First-principles data

At the r2SCAN+U level, NiLaBaO4 [I4mm, No. 107] shows an elastic constant (C11) of 232 GPa, an elastic constant (C12) of 71.1 GPa, an elastic constant (C13) of 97.4 GPa, an elastic constant (C33) of 203 GPa, an elastic constant (C44) of 62.6 GPa and an elastic constant (C66) of 71.0 GPa. According to r2SCAN, CuSiF6 [P-1, No. 2] has an elastic constant (C24) of -10.1 GPa, an elastic constant (C25) of 7.7 GPa, an elastic constant (C26) of -4.9 GPa, an elastic constant (C34) of 21.9 GPa, an elastic constant (C35) of -7.8 GPa and an elastic constant (C36) of -2.3 GPa. According to r2SCAN, BaMnGe2S6 [C2/c] has an elastic constant (C46) of 2.5 GPa. At the r2SCAN level, ordered Ti2Sn0.5Si0.5C [P-6m2, No. 187] shows an elastic constant (C11) of 297 GPa, an elastic constant (C12) of 79.7 GPa, an elastic constant (C13) of 92.5 GPa, an elastic constant (C33) of 306 GPa and an elastic constant (C44) of 121 GPa. At the r2SCAN level, SnGa5Mg6 [Immm, No. 71] shows an elastic constant (C44) of 18.2 GPa, an elastic constant (C55) of 26.2 GPa and an elastic constant (C66) of 19.6 GPa. At the r2SCAN level, Sc6CN2 [C2/m] shows an elastic constant (C44) of 53.3 GPa, an elastic constant (C55) of 90.8 GPa, an elastic constant (C66) of 72.3 GPa, an elastic constant (C15) of -1.9 GPa, an elastic constant (C25) of 18.2 GPa and an elastic constant (C35) of 26.9 GPa. At the r2SCAN level, Al2La3Si4 [C2/m, No. 12] shows an elastic constant (C44) of 50.4 GPa, an elastic constant (C55) of 40.6 GPa, an elastic constant (C66) of 52.6 GPa, an elastic constant (C15) of -16.7 GPa, an elastic constant (C25) of -10.4 GPa and an elastic constant (C35) of -5.8 GPa. At the r2SCAN+rVV10 level, C8H5N5 [P-1, No. 2] shows an elastic constant (C44) of 7.1 GPa, an elastic constant (C55) of 6.5 GPa, an elastic constant (C66) of 12.7 GPa, an elastic constant (C14) of 1.2 GPa, an elastic constant (C15) of -2.4 GPa and an elastic constant (C16) of -3.1 GPa. According to r2SCAN+rVV10, Cd(C4H3N2Cl)2(SCN)2 [P-1, No. 2] has an elastic constant (C45) of -1.0 GPa, an elastic constant (C46) of -1.8 GPa and an elastic constant (C56) of -0.3 GPa. According to r2SCAN, Ga3Pt [Cmcm, No. 63] has an elastic constant (C11) of 127 GPa, an elastic constant (C12) of 110 GPa, an elastic constant (C13) of 95.7 GPa, an elastic constant (C22) of 246 GPa, an elastic constant (C23) of 64.7 GPa and an elastic constant (C33) of 163 GPa. According to r2SCAN, NiPd2Sb4 [C2/m] has an elastic constant (C44) of 45.7 GPa, an elastic constant (C55) of 35.3 GPa, an elastic constant (C66) of 39.3 GPa, an elastic constant (C15) of -17.1 GPa, an elastic constant (C25) of 10.1 GPa and an elastic constant (C35) of 10.4 GPa. At the r2SCAN level, HfZr2NiPd3As4 [Pm] shows an elastic constant (C46) of 2.5 GPa. According to r2SCAN, Ti5C4O [C2/m] has an elastic constant (C11) of 509 GPa, an elastic constant (C12) of 126 GPa, an elastic constant (C13) of 131 GPa, an elastic constant (C22) of 525 GPa, an elastic constant (C23) of 125 GPa and an elastic constant (C33) of 501 GPa. At the r2SCAN level, CoGd2Si2 [C2/m, No. 12] shows an elastic constant (C46) of 4.2 GPa. According to r2SCAN, MnCu4Te4 [I-42m, No. 121] has an elastic constant (C11) of 72.5 GPa, an elastic constant (C12) of 47.0 GPa, an elastic constant (C13) of 46.8 GPa, an elastic constant (C33) of 81.5 GPa, an elastic constant (C44) of 26.0 GPa and an elastic constant (C66) of 29.3 GPa. According to r2SCAN, Pt13In9 [C2/m] has an elastic constant (C44) of 54.0 GPa, an elastic constant (C55) of 29.5 GPa, an elastic constant (C66) of 38.8 GPa, an elastic constant (C15) of 6.5 GPa, an elastic constant (C25) of 7.5 GPa and an elastic constant (C35) of -10.9 GPa. At the r2SCAN level, LaSe2F [P-1] shows an elastic constant (C24) of 1.2 GPa, an elastic constant (C25) of -1.9 GPa, an elastic constant (C26) of -0.4 GPa, an elastic constant (C34) of 2.5 GPa, an elastic constant (C35) of -11.5 GPa and an elastic constant (C36) of 2.7 GPa. According to r2SCAN, Cu5SiSb [P4/mmm] has an elastic constant (C11) of 204 GPa, an elastic constant (C12) of 67.8 GPa, an elastic constant (C13) of 99.1 GPa, an elastic constant (C33) of 178 GPa, an elastic constant (C44) of 54.7 GPa and an elastic constant (C66) of 24.0 GPa. According to r2SCAN, Pt3CdO6 [Cmmm, No. 65] has an elastic constant (C44) of 43.0 GPa, an elastic constant (C55) of 57.4 GPa and an elastic constant (C66) of 120 GPa. At the r2SCAN level, Pt2BaSi2 [C2/c, No. 15] shows an elastic constant (C11) of 147 GPa, an elastic constant (C12) of 88.5 GPa, an elastic constant (C13) of 78.6 GPa, an elastic constant (C22) of 138 GPa, an elastic constant (C23) of 110 GPa and an elastic constant (C33) of 183 GPa. According to r2SCAN, Ga5Ir2Y [Immm, No. 71] has an elastic constant (C44) of 36.5 GPa, an elastic constant (C55) of 43.3 GPa and an elastic constant (C66) of 46.5 GPa. According to r2SCAN, Sc2HfTiN4 [P2/m] has an elastic constant (C44) of 189 GPa, an elastic constant (C55) of 190 GPa, an elastic constant (C66) of 188 GPa, an elastic constant (C15) of -8.3 GPa, an elastic constant (C25) of 6.7 GPa and an elastic constant (C35) of 0.8 GPa. At the r2SCAN level, ordered RuAs1.5P0.5 [Pm, No. 6] shows an elastic constant (C46) of -1.0 GPa. At the r2SCAN level, Ni9TaAs2 [P4/mmm, No. 123] shows an elastic constant (C11) of 300 GPa, an elastic constant (C12) of 169 GPa, an elastic constant (C13) of 158 GPa, an elastic constant (C33) of 283 GPa, an elastic constant (C44) of 80.9 GPa and an elastic constant (C66) of 104 GPa.